- orthorhombic CuNi2Pt2 (Immm, No. 71): r2SCAN Re εr at 633 nm wavelength -16, imaginary part of the dielectric function at 633 nm 21
- tetragonal CuNi2Rh (I4/mmm, No. 139): r2SCAN Re εr at 633 nm wavelength -17, imaginary part of the dielectric function at 633 nm 28